{"compound": "rutile MgF2", "space_group": "P42/mnm", "method": "r2SCAN+rVV10", "unit cell volume [Å³]": 64.44, "number of formula units Z": 2}
{"compound": "cadmium manganese telluride Cd3MnTe4", "space_group": "Pmm2, #25", "method": "r²SCAN", "unit cell volume [Å³]": 274.2, "number of atoms in the cell": 8}
{"compound": "Zn2Y3InGe2N8", "space_group": "C2", "method": "GGA-PBEsol", "volume of the conventional unit cell [Å³]": 454.4, "number of atoms in the cell": 32}
{"compound": "Cu2Ca2SiGe", "space_group": "P-6m2, #187", "method": "HSE", "remark": "doubtful: it relaxed to a cell whose proportions differ from the given one's by over 8%", "volume of the conventional unit cell [Å³]": 125.5, "number of formula units Z": 1}
{"compound": "Hf16Ni31AgAl16", "space_group": "I-43m", "method": "r²SCAN", "unit-cell volume [Å³]": 1780, "number of formula units Z": 2}
{"compound": "intermetallic Hf2Pd", "space_group": "I4/mmm, #139", "method": "GGA-PBE", "unit cell volume (Z = 2) [Å³]": 117.1}
{"compound": "barium strontium magnesium oxide Ba2SrMg3O6", "space_group": "C2, #5", "method": "HSE", "unit cell volume [Å³]": 391.8, "number of atoms in the cell": 24}
{"compound": "thallium calcium sulfide Tl2CaS2", "space_group": "R-3m, #166", "method": "r2SCAN+rVV10", "unit cell volume (hexagonal axes) [Å³]": 410.7, "number of atoms in the cell": 15}
{"compound": "La4GeS3", "space_group": "R-3m, #166", "method": "r2SCAN+rVV10", "cell volume V (hexagonal axes, Z = 3) [Å³]": 642.0}
{"compound": "intermetallic Nb3CoNi7", "space_group": "Cm, #8", "method": "GGA-PBE", "unit cell volume (22 atoms) [Å³]": 276.8, "volume per atom [Å³]": 12.58}
{"compound": "Al8P7As", "space_group": "P3m1, #156", "method": "GFN1-xTB (tight binding)", "cell volume V [Å³]": 343.6, "number of formula units Z": 1}
{"compound": "scandium cobalt telluride Sc6CoTe2", "space_group": "P-62m, #189", "method": "r²SCAN", "volume of the conventional unit cell [Å³]": 195.5, "number of formula units Z": 1, "volume per atom [Å³]": 21.72}
{"compound": "URb2Si4O12", "space_group": "P-1, #2", "method": "r2SCAN+rVV10", "unit cell volume [Å³]": 577.6, "number of atoms in the cell": 38}
{"compound": "MAX-phase GaV2C", "method": "r²SCAN", "unit cell volume (8 atoms) [Å³]": 94.16}
{"compound": "calcium cobalt silicide CaCo2Si3", "space_group": "Cmcm, #63", "method": "r2SCAN+rVV10", "cell volume (Z = 4) [Å³]": 338.9, "volume per atom [Å³]": 14.12}
{"compound": "scandium orthotantalate", "space_group": "Cmc2_1, #36", "method": "GGA-PBEsol", "conventional cell volume [Å³]": 302.7, "number of formula units Z": 4}